Computed values

Formula & Symmetry & Theory & Result \\
\hline
HfZr$_{5}$GaBi$_{2}$ & Amm2, orthorhombic & PBEsol & unit cell volume 395.9 Å³; number of formula units Z 2 \\
elemental chlorine & Cmce, orthorhombic & PBEsol+D3(BJ) & unit-cell volume (8 atoms) 191.1 Å³; volume per atom 23.89 Å³ \\
Hf$_{2}$MoSb & P4/mmm, tetragonal & rVV10 & volume of the conventional unit cell 82.02 Å³; number of atoms in the cell 4; volume per atom 20.51 Å³ \\
ZrMoS$_{4}$ & Pmmn, orthorhombic & BEEF-vdW & unit cell volume 259.9 Å³; number of atoms in the cell 12 \\
KGaTe2 & I4/mcm & HSE06 & cell volume V 525.9 Å³; number of formula units Z 4 \\
SrPdPb$_{3}$ & I4mm, tetragonal & HSE12 & conventional cell volume 290.3 Å³; number of atoms in the cell 10 \\
ordered Mg$_{0.5}$Zn$_{0.5}$O & R$\bar{3}$m, rhombohedral & PBEsol+D3(BJ) & unit cell volume (hexagonal axes, 12 atoms) 112.2 Å³ \\
Cd$_{2}$SbBr & P3m1, trigonal & LDA & conventional cell volume (4 atoms) 130.5 Å³ \\
Rh$_{2}$Ga$_{9}$ & Pc, monoclinic & r2SCAN & conventional cell volume (Z = 2) 358.4 Å³; volume per atom 16.29 Å³ \\
Ba$_{2}$PtGe$_{3}$ & P6/mmm, hexagonal & r2SCAN & unit-cell volume 326.0 Å³; number of atoms in the cell 12 \\
KZnSb & P-6m2 & PET-OMat-S (machine-learned potential) & cell volume 97.92 Å³; number of atoms in the cell 3 \\
orthorhombic perovskite ScVO$_{3}$ & - & HSE06 & unit cell volume 205.4 Å³; number of formula units Z 4; volume per atom 10.27 Å³ \\
Mg2Ni3Si & R-3m & r2SCAN & cell volume V (hexagonal axes, 18 atoms) 232.7 Å³; volume per atom 12.93 Å³ \\
CoCrTe$_{4}$ & P2/m, monoclinic & r²SCAN+rVV10 & cell volume V 145.6 Å³; number of atoms in the cell 6 \\
In$_{2}$SnSe$_{4}$ & P$\bar{3}$m1, trigonal & r2SCAN & conventional cell volume (7 atoms) 212.7 Å³ \\
SrAu$_{2}$Ga$_{2}$ & P4/nmm, tetragonal & r2SCAN & unit cell volume 213.7 Å³; number of formula units Z 2; volume per atom 21.37 Å³ \\